Computed values

formula & symmetry & functional & remark & result \\
\hline
TiTa & #65 & PET-MAD-S 1.6 (machine-learned potential) & doubtful: it relaxed to a cell whose proportions differ from the given one's by over 8% & cell volume (Z = 2) 70.57 Å³ \\
CaCl2-type CaBr2 & Pnnm & HSE & - & cell volume (Z = 2) 202.4 Å³ \\
RbTe & #194 & GGA-PBE & - & cell volume 188.7 Å³; number of atoms in the cell 4 \\
Sc$_{4}$AsTe$_{4}$ & #87 & r²SCAN & - & cell volume (Z = 2) 485.3 Å³ \\
As2O & Pmmn & r²SCAN & - & cell volume 135.2 Å³; number of formula units Z 2; volume per atom 22.53 Å³ \\
2H-tungsten disulfide & #194 & rev-vdW-DF2 & - & cell volume (Z = 2) 107.9 Å³ \\
BeCd$_{3}$S$_{4}$ & #215 & SevenNet-0 (machine-learned potential) & - & cell volume (Z = 1) 180.9 Å³; volume per atom 22.61 Å³ \\
DyPbPd$_2$ & Fm$\bar{3}$m, No. 225 & TM & - & cell volume 313.8 Å³; number of atoms in the cell 16 \\
Hf$_{3}$PbC & #63 & r²SCAN+rVV10 & - & cell volume 370.6 Å³; number of atoms in the cell 20 \\
Ag & Im-3m & EAM (force field) & - & cell volume (2 atoms) 35.34 Å³ \\
Zr2Ni9Zn & P4/mmm & r²SCAN & - & cell volume (12 atoms) 146.5 Å³ \\
HfTi$_{2}$S$_{5}$Se & #156 & r²SCAN+D3(BJ) & - & cell volume (Z = 1) 186.1 Å³ \\
ZrMnGaC & #187 & GGA-PBEsol & - & cell volume 108.0 Å³; number of formula units Z 2 \\
Ag$_{2}$AuIn & #156 & TPSS & - & cell volume (4 atoms) 74.32 Å³; volume per atom 18.58 Å³ \\
BaAgSeF & P4/nmm & SevenNet-0 (machine-learned potential) & - & cell volume 185.7 Å³; number of atoms in the cell 8 \\
TaMoN & #129 & r²SCAN-L & - & cell volume 74.82 Å³; number of atoms in the cell 6; volume per atom 12.47 Å³ \\